First-principles data

r2SCAN + spin-orbit coupling predicts that p-type transport in SbSe2 (C2/m) (remark: The undoped crystal's own electrons and holes change the coefficient by 10 μV/K or more up to 10¹⁹ per cm³ at 900 K, and the second set's often at heavier doping and lower temperature too. Those values hang on the gap, and on giving electrons and holes the same relaxation time. r2SCAN usually makes a gap too narrow. HSE06 gives these bands a gap of 1.14 eV) has a maximum power factor per unit relaxation time (PF/τ) at room temperature of 35 ×10¹⁰ W/(m K² s), a maximum power factor per unit relaxation time (PF/τ) at 600 K of 62 ×10¹⁰ W/(m K² s) and a maximum power factor per unit relaxation time (PF/τ) at 900 K of 82 ×10¹⁰ W/(m K² s).
HSE06 + spin-orbit coupling gives p-type transport in rubidium zinc hydride Rb2ZnH4 (Pnma) a maximum power factor per unit relaxation time (PF/τ) at room temperature of 11 ×10¹⁰ W/(m K² s), a maximum power factor per unit relaxation time (PF/τ) at 600 K of 15 ×10¹⁰ W/(m K² s) and a maximum power factor per unit relaxation time (PF/τ) at 900 K of 17 ×10¹⁰ W/(m K² s).
r2SCAN + spin-orbit coupling predicts that electrons in ZnIr2S4 (Fd-3m) (remark: The undoped crystal's own electrons and holes change the coefficient by 10 μV/K or more up to 10¹⁸ per cm³ at 900 K, and the second set's often at heavier doping and lower temperature too. Those values hang on the gap, and on giving electrons and holes the same relaxation time. r2SCAN usually makes a gap too narrow. HSE06 gives these bands a gap of 2.13 eV) has a (S²σ/τ)_max at room temperature subject to abs(S) ≥ 100 μV/K of 29 ×10¹⁰ W/(m K² s).
r2SCAN + spin-orbit coupling gives holes in Zn2(HPO3)2·5H2O (P-1) (remark: The holes are so heavy that they may hop rather than move in bands, which the calculation assumes) a maximum power factor per unit relaxation time (PF/τ) at room temperature of 3.1 ×10¹⁰ W/(m K² s), a maximum power factor per unit relaxation time (PF/τ) at 600 K of 3.3 ×10¹⁰ W/(m K² s) and a maximum power factor per unit relaxation time (PF/τ) at 900 K of 3.2 ×10¹⁰ W/(m K² s).
HSE06 + spin-orbit coupling gives p-type transport in AuAsS (Pca2_1) a maximum power factor per unit relaxation time (PF/τ) at room temperature of 15 ×10¹⁰ W/(m K² s), a maximum power factor per unit relaxation time (PF/τ) at 600 K of 34 ×10¹⁰ W/(m K² s) and a maximum power factor per unit relaxation time (PF/τ) at 900 K of 49 ×10¹⁰ W/(m K² s).
r2SCAN + spin-orbit coupling predicts that p-type transport in silver copper indium telluride AgCuIn2Te4 (I-42m) (remark: The undoped crystal's own electrons and holes change the coefficient by 10 μV/K or more up to 10¹⁸ per cm³ at 300 K, up to 10¹⁹ at 600 K and up to 10²⁰ at 900 K, and the second set's often at heavier doping and lower temperature too. Those values, of which some even have their sign reversed, hang on the gap, and on giving electrons and holes the same relaxation time. r2SCAN usually makes a gap too narrow. HSE06 gives these bands a gap of 0.52 eV) has a maximum power factor per unit relaxation time (PF/τ) at room temperature of 4.7 ×10¹⁰ W/(m K² s), a maximum power factor per unit relaxation time (PF/τ) at 600 K of 15 ×10¹⁰ W/(m K² s) and a maximum power factor per unit relaxation time (PF/τ) at 900 K of 32 ×10¹⁰ W/(m K² s).
HSE06 + spin-orbit coupling gives electrons in NaNbO2F2 (P21/c) a maximum power factor per unit relaxation time (PF/τ) at room temperature of 21 ×10¹⁰ W/(m K² s), a maximum power factor per unit relaxation time (PF/τ) at 600 K of 33 ×10¹⁰ W/(m K² s) and a maximum power factor per unit relaxation time (PF/τ) at 900 K of 41 ×10¹⁰ W/(m K² s).
r2SCAN + spin-orbit coupling predicts that p-type transport in ZnMgSeS (P3m1) has a (S²σ/τ)_max at room temperature subject to abs(S) ≥ 100 μV/K of 5.3 ×10¹⁰ W/(m K² s) and a (S²σ/τ)_max at T = 600 K subject to abs(S) ≥ 100 μV/K of 18 ×10¹⁰ W/(m K² s).
HSE06 + spin-orbit coupling predicts that conduction electrons in ScSr2SbO6 (P2_1/c) has a maximum power factor per unit relaxation time (PF/τ) at room temperature of 9.2 ×10¹⁰ W/(m K² s), a maximum power factor per unit relaxation time (PF/τ) at 600 K of 29 ×10¹⁰ W/(m K² s) and a maximum power factor per unit relaxation time (PF/τ) at 900 K of 51 ×10¹⁰ W/(m K² s).
HSE06 + spin-orbit coupling gives conduction electrons in indium tribromide (C2/m) a maximum power factor per unit relaxation time (PF/τ) at room temperature of 8.6 ×10¹⁰ W/(m K² s), a maximum power factor per unit relaxation time (PF/τ) at 600 K of 22 ×10¹⁰ W/(m K² s) and a maximum power factor per unit relaxation time (PF/τ) at 900 K of 31 ×10¹⁰ W/(m K² s).
r2SCAN + spin-orbit coupling gives conduction electrons in terlinguaite (Hg2OCl) a maximum power factor per unit relaxation time (PF/τ) at room temperature of 19 ×10¹⁰ W/(m K² s), a maximum power factor per unit relaxation time (PF/τ) at 600 K of 36 ×10¹⁰ W/(m K² s) and a maximum power factor per unit relaxation time (PF/τ) at 900 K of 46 ×10¹⁰ W/(m K² s).
r2SCAN + spin-orbit coupling gives conduction electrons in erbium oxyselenide (P-3m1) a maximum power factor per unit relaxation time (PF/τ) at room temperature of 7.6 ×10¹⁰ W/(m K² s), a maximum power factor per unit relaxation time (PF/τ) at 600 K of 24 ×10¹⁰ W/(m K² s) and a maximum power factor per unit relaxation time (PF/τ) at 900 K of 42 ×10¹⁰ W/(m K² s).
HSE06 + spin-orbit coupling gives conduction electrons in silver bismuth indium sulfide AgBi2InS5 (Cmc2_1) a maximum power factor per unit relaxation time (PF/τ) at room temperature of 5.2 ×10¹⁰ W/(m K² s), a maximum power factor per unit relaxation time (PF/τ) at 600 K of 14 ×10¹⁰ W/(m K² s) and a maximum power factor per unit relaxation time (PF/τ) at 900 K of 21 ×10¹⁰ W/(m K² s).
r2SCAN + spin-orbit coupling predicts that conduction electrons in orthorhombic NiTiSi (remark: The undoped crystal's own electrons and holes change the coefficient by 10 μV/K or more up to 10²⁰ per cm³ at 300 K, up to 10²¹ at 600 K and up to 10²¹ at 900 K, and the second set's often at heavier doping and lower temperature too. Those values hang on the overlap, and on giving electrons and holes the same relaxation time. HSE06 gives these bands no gap) has a maximum power factor per unit relaxation time (PF/τ) at room temperature of 6.5 ×10¹⁰ W/(m K² s), a maximum power factor per unit relaxation time (PF/τ) at 600 K of 18 ×10¹⁰ W/(m K² s) and a maximum power factor per unit relaxation time (PF/τ) at 900 K of 16 ×10¹⁰ W/(m K² s).
r2SCAN + spin-orbit coupling predicts that p-type transport in magnesium indium tin arsenide MgIn2SnAs4 (I-42m) (remark: The undoped crystal's own electrons and holes change the coefficient by 10 μV/K or more up to 10¹⁸ per cm³ at 600 K and up to 10¹⁹ at 900 K, and the second set's often at heavier doping and lower temperature too. Those values hang on the gap, and on giving electrons and holes the same relaxation time. r2SCAN usually makes a gap too narrow. HSE06 gives these bands a gap of 0.85 eV) has a (S²σ/τ)_max at room temperature subject to abs(S) ≥ 100 μV/K of 6.9 ×10¹⁰ W/(m K² s) and a (S²σ/τ)_max at T = 600 K subject to abs(S) ≥ 100 μV/K of 30 ×10¹⁰ W/(m K² s).
HSE06 + spin-orbit coupling predicts that electrons in K4Na2TeO6 (P21/c) has a maximum power factor per unit relaxation time (PF/τ) at room temperature of 2.8 ×10¹⁰ W/(m K² s), a maximum power factor per unit relaxation time (PF/τ) at 600 K of 7.6 ×10¹⁰ W/(m K² s) and a maximum power factor per unit relaxation time (PF/τ) at 900 K of 14 ×10¹⁰ W/(m K² s).
HSE06 + spin-orbit coupling predicts that p-type transport in Be2BO3F (R-3c) has a maximum power factor per unit relaxation time (PF/τ) at room temperature of 13 ×10¹⁰ W/(m K² s), a maximum power factor per unit relaxation time (PF/τ) at 600 K of 32 ×10¹⁰ W/(m K² s) and a maximum power factor per unit relaxation time (PF/τ) at 900 K of 45 ×10¹⁰ W/(m K² s).
r2SCAN + spin-orbit coupling predicts that holes in Ca2GeO4 (Pnma) (remark: The holes are so heavy that they may hop rather than move in bands, which the calculation assumes) has a maximum power factor per unit relaxation time (PF/τ) at room temperature of 9.1 ×10¹⁰ W/(m K² s), a maximum power factor per unit relaxation time (PF/τ) at 600 K of 12 ×10¹⁰ W/(m K² s) and a maximum power factor per unit relaxation time (PF/τ) at 900 K of 12 ×10¹⁰ W/(m K² s).
HSE06 + spin-orbit coupling gives conduction electrons in sillimanite (Al2SiO5) (Pnma) a maximum power factor per unit relaxation time (PF/τ) at room temperature of 2.7 ×10¹⁰ W/(m K² s), a maximum power factor per unit relaxation time (PF/τ) at 600 K of 7.6 ×10¹⁰ W/(m K² s) and a maximum power factor per unit relaxation time (PF/τ) at 900 K of 14 ×10¹⁰ W/(m K² s).
r2SCAN + spin-orbit coupling predicts that p-type transport in terbium orthotantalate (P2/c) has a maximum power factor per unit relaxation time (PF/τ) at room temperature of 6.9 ×10¹⁰ W/(m K² s), a maximum power factor per unit relaxation time (PF/τ) at 600 K of 22 ×10¹⁰ W/(m K² s) and a maximum power factor per unit relaxation time (PF/τ) at 900 K of 33 ×10¹⁰ W/(m K² s).
r2SCAN + spin-orbit coupling gives electrons in SrP (P-62m) (remark: The undoped crystal's own electrons and holes change the coefficient by 10 μV/K or more up to 10¹⁸ per cm³ at 900 K, and the second set's often at heavier doping and lower temperature too. Those values hang on the gap, and on giving electrons and holes the same relaxation time. r2SCAN usually makes a gap too narrow. HSE06 gives these bands a gap of 1.12 eV) a (S²σ/τ)_max at room temperature subject to abs(S) ≥ 100 μV/K of 5.3 ×10¹⁰ W/(m K² s) and a (S²σ/τ)_max at T = 600 K subject to abs(S) ≥ 100 μV/K of 27 ×10¹⁰ W/(m K² s).
r2SCAN + spin-orbit coupling predicts that p-type transport in TlSbP2S6 (P2_1) has a maximum power factor per unit relaxation time (PF/τ) at room temperature of 14 ×10¹⁰ W/(m K² s), a maximum power factor per unit relaxation time (PF/τ) at 600 K of 20 ×10¹⁰ W/(m K² s) and a maximum power factor per unit relaxation time (PF/τ) at 900 K of 20 ×10¹⁰ W/(m K² s).
r2SCAN + spin-orbit coupling gives p-type transport in GST-124 (Pbam) (remark: The undoped crystal's own electrons and holes change the coefficient by 10 μV/K or more up to 10¹⁸ per cm³ at 300 K, up to 10²⁰ at 600 K and up to 10²⁰ at 900 K, and the second set's often at heavier doping and lower temperature too. Those values, of which some even have their sign reversed, hang on the gap, and on giving electrons and holes the same relaxation time. r2SCAN usually makes a gap too narrow. HSE06 gives these bands a gap of 0.38 eV) a maximum power factor per unit relaxation time (PF/τ) at room temperature of 16 ×10¹⁰ W/(m K² s), a maximum power factor per unit relaxation time (PF/τ) at 600 K of 32 ×10¹⁰ W/(m K² s) and a maximum power factor per unit relaxation time (PF/τ) at 900 K of 41 ×10¹⁰ W/(m K² s).
r2SCAN + spin-orbit coupling gives p-type transport in copper thiogallate (Pmn2_1) (remark: The undoped crystal's own electrons and holes change the coefficient by 10 μV/K or more up to 10¹⁹ per cm³ at 300 K, up to 10²⁰ at 600 K and up to 10²⁰ at 900 K, and the second set's often at heavier doping and lower temperature too. Those values, of which some even have their sign reversed, hang on the gap, and on giving electrons and holes the same relaxation time. r2SCAN can close a real gap. HSE06 gives these bands a gap of 0.73 eV) a maximum power factor per unit relaxation time (PF/τ) at room temperature of 7.7 ×10¹⁰ W/(m K² s), a maximum power factor per unit relaxation time (PF/τ) at 600 K of 14 ×10¹⁰ W/(m K² s) and a maximum power factor per unit relaxation time (PF/τ) at 900 K of 18 ×10¹⁰ W/(m K² s).